formula & space group & case & method & remark & result \\
\hline
ThNBr & #129 & N$_{\mathrm{Br}}$ center, in the growth limit that most favours this defect & r2SCAN+rVV10 with HSE06 band edges & further charges may be stable & formation energy with Fermi level in mid gap 2.68 eV \\
Cu$_3$Au$_4$Al$_2$ & #12 & - & r2SCAN & - & mean interband ε2 from 800 to 2500 nm 15 \\
Ba$_2$SrTeO$_6$ & #12 & - & r2SCAN & - & nearest neighbours (Te–O) 1.93 Å; nearest neighbours (Sr–O) 2.41 Å; nearest neighbours (Ba–O) 2.75 Å \\
Y$_3$ScSe$_4$ & #65 & - & r2SCAN & - & field gradient Vzz (Sc) 0.04 ×10²¹ V/m²; field gradient's asymmetry (Sc) 0.84; quadrupole coupling size (Sc) 0.238 MHz; highest NQR line (Sc) 0.047 MHz \\
Na$_4$B$_2$O$_5$ & #15 & - & r2SCAN & - & rms displacement along one axis at 298 K (Na) 0.115 Å; rms displacement along one axis at 298 K (B) 0.089 Å; rms displacement along one axis at 298 K (O) 0.109 Å \\
HoAgPb & #186 & - & r2SCAN & - & mean Bader charge (Ho) 1.56 e; mean Bader charge (Ag) -0.69 e; mean Bader charge (Pb) -0.87 e \\
layered lithium niobite (0001)/rhombohedral aluminum fluoride (10$\bar{1}$1) heterojunction & - & - & r2SCAN+rVV10 with HSE06 band edges & - & valence offset (film less substrate) 9.36 eV; conduction offset (film less substrate) 0.98 eV \\
MgCd$_4$HgTe$_6$ & #8 & neutral Vac$_{\mathrm{Cd}}$ center (site 3 of 4), supercell of 36 atoms & mBEEF & - & computed widest gap near the Fermi level 1.059 eV; computed gap between filled and empty levels 0.000 eV \\
Nb$_2$AlC MAX phase & #194 & - & r2SCAN & - & plasma energy 4.8 eV; root mean square Fermi speed 0.57 ×10⁶ m/s; states of both spins at Fermi level 0.39 per eV per atom; electron phonon coupling lambda 0.35; transport electron phonon coupling 0.36; phonon energy below which half of the transport coupling lies 25 meV \\
C$_{13}$H$_8$F$_2$N$_4$S & #15 & - & r2SCAN+rVV10 & - & electrons per atom (filled shells, C 2p) 2.6; band centre from the valence band top (filled shells, C 2p) -5.72 eV; electrons per atom (filled shells, H 1s) 0.7; band centre from the valence band top (filled shells, H 1s) -6.62 eV; electrons per atom (filled shells, N 2p) 2.7; band centre from the valence band top (filled shells, N 2p) -5.83 eV \\
BaSr$_4$S$_5$ & #71 & at T = 300 K & r2SCAN+rVV10 & - & cubic forces at classical thermal displacements percent of harmonic 17; four phonon percent of heat carrying phonons scattering 7; tunnelling percent of conductivity 3 \\
Na$_2$TlSb & #225 & - & r2SCAN+rVV10 & - & density 5.89 g/cm³; energy above competing phases 10 meV/atom; cohesive energy 2.26 eV/atom \\
Ag$_2$Cu$_2$Al$_7$In & #42 & - & HSE06 & - & bulk modulus 85 GPa \\
L11 PdAg & #166 & - & r2SCAN & - & elastic constant (C11) 221 GPa; elastic constant (C12) 103 GPa; elastic constant (C13) 99.2 GPa; elastic constant (C33) 237 GPa; elastic constant (C44) 39.8 GPa; elastic constant (C14) -20.5 GPa \\
Cs$_2$ScBr$_5$ & #123 & - & BLYP & - & formation energy -1.92 eV per atom \\
Li3Zn & Fm-3m & - & PET-OMat-S (machine-learned potential) & - & bulk modulus 22 GPa \\
AgCd$_2$GaO$_4$ (100) surface & #121 & 7.7 Å slab & LDA & doubtful: it includes the strain energy of another functional's geometry & surface energy 1.26 J/m² \\
Zn3WN4 & Pmn21 & at 600 K & r2SCAN & - & median free path (heat carriers) 86 nm; median speed (heat carriers) 2.8 km/s; median lifetime (heat carriers) 24 ps \\
monoclinic AgO & - & - & r2SCAN+SOC & The undoped crystal's own electrons and holes change the coefficient by 10 μV/K or more up to 10¹⁹ per cm³ at 300 K, up to 10²⁰ at 600 K and up to 10²¹ at 900 K, and the second set's often at heavier doping and lower temperature too. Those values, of which some even have their sign reversed, hang on the gap, and on giving electrons and holes the same relaxation time. r2SCAN usually makes a gap too narrow. HSE06 gives these bands a gap of 0.84 eV & undoped conductivity over relaxation time (third, 300 K) 0.18 ×10¹⁸ per Ω m s; undoped conductivity over relaxation time (third, 600 K) 2.3 ×10¹⁸ per Ω m s; undoped conductivity over relaxation time (third, 900 K) 6.5 ×10¹⁸ per Ω m s \\
Ca2Cu3InGe4 & P-4m2 & - & r2SCAN & - & shear modulus 37.9 GPa; Young's modulus 98.1 GPa; Poisson ratio 0.29; density 6.03 g/cm³; hydrostatic bulk modulus 78.7 GPa; universal anisotropy index 0.05 \\
Rb$_2$Zn$_3$(P$_2$O$_7$)$_2$ & #4 & - & r2SCAN & - & mean Bader basin volume (Rb) 27.2 Å³; mean Bader basin volume (Zn) 11.1 Å³; mean Bader basin volume (P) 2.9 Å³; mean Bader basin volume (O) 17.2 Å³ \\
Ti4Ni3Cu & P2 & - & r2SCAN & - & nearest neighbours (Ti–Ni) 2.47 Å; nearest neighbours (Ti–Cu) 2.54 Å \\
Ca$_2$P$_2$S$_6$ & #12 & - & r2SCAN+rVV10 & - & field gradient Vzz (Ca) -0.25 ×10²¹ V/m²; field gradient's asymmetry (Ca) 0.90; quadrupole coupling size (Ca) 0.243 MHz; highest NQR line (Ca) 0.048 MHz; field gradient Vzz (P) -0.48 ×10²¹ V/m²; field gradient's asymmetry (P) 0.03 \\
Ti$_2$FeIr$_2$CuIn$_2$ & #115 & - & r2SCAN+SOC & - & magnetic anisotropy constant 0.98 MJ/m³; magnetic anisotropy energy 0.75 meV per magnetic atom \\
PdRuF$_6$ & #148 & - & r2SCAN & without LO-TO splitting & highest zone-center phonon 573 cm⁻¹ \\
RuPS & #14 & - & r2SCAN & - & volume 15.0 Å³ per atom \\
NbSi$_2$C$_3$ & #119 & - & r2SCAN & - & density of states within about 0.2 eV of the Fermi level 0.479 states/eV per atom; shear modulus (Hill average) 88.27 GPa; Young's modulus (Hill average) 231.9 GPa; elastic constant C11 394.7 GPa; elastic constant C12 67.09 GPa; elastic constant C13 155.9 GPa \\
Ag$_2$OF$_2$ & #12 & - & r2SCAN & - & formation energy -0.87 eV per atom \\
L12 NbRu$_3$ & - & (111)-plane biaxial strain: -2.4%, cell clamped out of plane & r2SCAN & - & density of states within about 0.2 eV of the Fermi level 0.965 states/eV per atom; mean Fermi velocity 5.452 10⁵ m/s; energy relative to the unstrained cell 39.43 meV/atom; mean in-plane stress, positive in tension -19.39 GPa \\
Ho$_2$Al (101) surface & #62 & top layer Ho, then Al and 2 Ho & r2SCAN & - & tensile surface stress averaged over directions 1.0 N/m \\
CrPt$_6$Al & #123 & - & r2SCAN & - & magnetic moment 0.37 μB per atom \\
tetragonal HgCdTe$_2$ (001) [zincblende (100)]/tetragonal CdZnTe$_2$ (001) [zincblende (100)] heterojunction, fit 2 & - & - & r2SCAN+rVV10 with HSE06 band edges & not checked against measurements & valence offset (film less substrate) 0.16 eV; conduction offset (film less substrate) -0.94 eV \\